First-principles data

- 8H-Ba2CrTaO6, at 300 K: r2SCAN+U lattice thermal conductivity (kL) 5.8 W/mK, phonon thermal conductivity of the isotopically pure crystal 5.9 W/mK, lattice thermal conductivity κL for 100 nm grains 3.8 W/mK, phononic thermal diffusivity 2.4 mm²/s, CV per unit volume 2.46 MJ/(m³ K), mode-heat-capacity-weighted average anharmonic linewidth as a percentage of frequency 1.3